formula	space group	case	method	remark	result
La8Ir24Ga15Al	No. 35	-	r2SCAN meta-GGA	-	net magnetization 0.00 Bohr magnetons per atom
NbNiRuZn	F-43m	-	r2SCAN meta-GGA	-	average QTAIM charge of Nb 1.23 e; average QTAIM charge of Ni -0.42 e; average QTAIM charge of Ru -0.96 e; average QTAIM charge of Zn 0.15 e
Cs2PbMnBr6	P-3m1	-	r²SCAN+U+rVV10	-	electron effective mass for density of states calculations 1.2 m_e; effective conduction band density of states (300 K) 3.4e+19 cm⁻³; energy distance to the next-lowest conduction band with the same spin orientation 0.12 eV; m_h 2.3 m_e; effective hole mass for density of states calculations 4.3 m_e; effective DOS N_v (T = 300 K) 2.2e+20 cm⁻³
Au2Ga5	-	(001) film, about 10 Å thick (on the ordered crystal's own axes), with Ag for the outermost Au	HSE06 hybrid DFT	-	average DOS within approximately ±0.2 eV of the Fermi level 0.287 states/eV per atom
PrZr2F11	No. 72	-	r2SCAN meta-GGA	-	Bader volume averaged over Pr sites 16.4 Å3; Bader volume averaged over Zr sites 9.7 Å3; Bader volume averaged over F sites 15.1 Å3
Ba5AgAu2	No. 140	-	r2SCAN meta-GGA	-	Ag-site V_zz -5.89 ×10²¹ V/m²; η of the EFG at Ag 0.00
Tc4CN	No. 187	-	r2SCAN meta-GGA	-	volumetric mass density 10.32 g/cc; decomposition energy ΔE_d (compound minus competing phases) -4 meV per atom; E_coh per atom 6.40 eV atom⁻¹; D(E_F) 0.31 per eV per atom
Nd(HF)(BF4)2F	No. 11	F 1s core level, reference: LiF, in space group 225	r2SCAN meta-GGA	-	ΔBE 1.16 eV; initial-state contribution to the core-level shift 1.01 eV; BE shift due to core-hole screening 0.15 eV
Cu3Au3Ga2	Fmmm	-	MS2	doubtful: it includes the strain energy of another functional's geometry	formation energy per atom -0.11 eV atom⁻¹
SiGe3	R3m	-	GFN1-xTB (tight binding)	-	cell volume per atom 23.7 Å^3/atom
Ba3P2Se8	No. 164	-	r²SCAN and r²SCAN+rVV10	has imaginary modes	high-frequency dielectric constant 5.90; refr. index 2.43; optical birefringence 0.029; R (below E_g) 0.174; electronic polarizability 55.7 Å³ per formula unit; ω_LO,max 496 cm^-1
TiV4Ru5	No. 123	-	r2SCAN meta-GGA	-	interband contribution to ε_2 at 3 eV 34; interband contribution to ε_2 at 5 eV 13
Y5LiIn4	No. 123	uniaxial strain ε = +2.4% along [100]	PET-OMat-S (machine-learned potential)	-	cell volume per atom 26.5 Å^3/atom
YAgSn	P63mc	-	r2SCAN meta-GGA	metallic, and in good metals electrons carry most of the heat	electronic heat conductivity λ_e at 300 K by the Wiedemann–Franz–Lorenz law 23 W/m·K; ratio of bulk modulus to shear modulus 1.70; v_l 4.35 km s⁻¹; shear sound velocity 2.49 km s⁻¹; mean sound velocity v_m 2.77 km s⁻¹; T_Debye 287 K; minimum lattice thermal conductivity 0.63 W/m·K
YSc5Se6	No. 12	-	r2SCAN meta-GGA	-	unscreened Drude plasma frequency ħω_p 5.15 eV; smallest principal value of unscreened ħω_p 4.73 eV; lowest plasmon energy 2.49 eV; spectral width of the transmission window above the plasmon 0.00 eV; Q_LSP (−ε′/ε″) at 633 nm 1.5; solar absorptance at zero transmittance 36 %
Ca2Mg3Au2Ga	No. 8	-	r2SCAN meta-GGA	-	λ_dip (reflectance) 620 nm; R_min at the reflectivity dip 59 %
diamond cubic Si	No. 227	Au–F complex (Au(Si)–F(i))	HSE06 hybrid DFT	-	spin magnetic moment in the +2 charge state 0 Bohr magnetons; spin magnetic moment in the +1 charge state 1 Bohr magnetons; spin magnetic moment in the -1 charge state 1 Bohr magnetons
BaAgAuSe2	Cmme	electrons	HSE06 + spin-orbit coupling	-	Seebeck coefficient at 300 K and a carrier concentration of 1e+18 cm⁻³ -491 μV/K; Seebeck coefficient at 300 K and a carrier concentration of 1e+19 cm⁻³ -296 μV/K; Seebeck coefficient at 300 K and a carrier concentration of 1e+20 cm⁻³ -122 μV/K; Seebeck coefficient at 300 K and a carrier concentration of 1e+21 cm⁻³ -46 μV/K
C8H13NO2	No. 4	-	r²SCAN+rVV10	-	effective mass of electrons 5.50 m_e
Ba2Ca2P2Se	No. 139	holes	HSE06 + spin-orbit coupling	-	Seebeck coefficient at 300 K and a carrier concentration of 1e+18 cm⁻³ 543 μV/K; Seebeck coefficient at 300 K and a carrier concentration of 1e+19 cm⁻³ 344 μV/K; Seebeck coefficient at 300 K and a carrier concentration of 1e+20 cm⁻³ 148 μV/K; Seebeck coefficient at 300 K and a carrier concentration of 1e+21 cm⁻³ 38 μV/K
TaRh	P4/mmm	-	r2SCAN meta-GGA	-	elastic constant C13 190.2 GPa; elastic constant C33 418.8 GPa; elastic constant C44 114.6 GPa; ν (Hill average) 0.347; longitudinal wave velocity of the polycrystalline aggregate 4.980 km s⁻¹; shear sound speed (polycrystalline) 2.410 km s⁻¹
Rb3Pr2PmO6	C2/m	-	r2SCAN meta-GGA	-	number of 4p electrons per rubidium atom in filled states 5.9; band center ε_4p − E_VBM of occupied Rb states -9.89 eV; number of 5d electrons per praseodymium atom in filled states 1.3; band center ε_5d − E_VBM of occupied Pr states -1.39 eV; number of 5d electrons per promethium atom in filled states 1.3; band center ε_5d − E_VBM of occupied Pm states -1.38 eV
Sr3P4	No. 43	-	r²SCAN + spin-orbit coupling	The undoped crystal's own electrons and holes change the coefficient by 10 μV/K or more up to 10¹⁸ per cm³ at 900 K, and the second set's often at heavier doping and lower temperature too. Those values hang on the gap, and on giving electrons and holes the same relaxation time. r2SCAN usually makes a gap too narrow. HSE06 gives these bands a gap of 1.49 eV	intrinsic thermopower at 600 K -450 μV/K; intrinsic thermopower at 900 K -349 μV/K
HoTaO4	C2/c	interstitial Ho	r²SCAN with HSE06 band edges	-	emission FWHM at 300 K for hole capture in charge state +2 0.50 eV